Calculated properties

| compound | space group | case | functional | remark | q_min (most negative stable charge) [e] |
|---|---|---|---|---|---|
| cubic O3Y2 | No. 206 | vacancy-vacancy pair (Vac_Y–Vac_O) | HSE06 | shallow levels aren't counted | -3 |
| zincblende InP | - | beryllium-beryllium pair (Be_In–Be_In) | HSE06 | shallow levels aren't counted | -2 |
| monoclinic HfO2 | No. 14 | tin-nitrogen pair (Sn_Hf–N_O) | HSE06 | some electrons of N_O–Sn_Hf(-3) may be the host's own; shallow levels aren't counted | -3 |
| HfO4Zr | No. 7 | scandium substituting for hafnium (Sc_Hf), ordered alloy | HSE06 | shallow levels aren't counted | -1 |
| wurtzite GaN | - | vacancy-magnesium pair (Vac_Ga–Mg_Ga) | HSE06 | Mg_Ga–v_Ga(-4) may not be converged; Mg_Ga–v_Ga can rearrange into a lower defect; shallow levels aren't counted | -4 |
| zincblende GeSi | - | vacancy-vacancy pair (Vac_Si–Vac_Si), ordered alloy | HSE06 | v_Si–v_Si(-2) can rearrange into a lower defect; v_Si–v_Si can rearrange into a lower defect; shallow levels aren't counted | -2 |
| cuprite (Cu2O) | - | nitrogen-chlorine pair (N_O–Cl_O) | HSE06 | Cl_O–N_O(-1) has rearranged away from the named sites; Cl_O–N_O can rearrange into a lower defect; shallow levels aren't counted | -1 |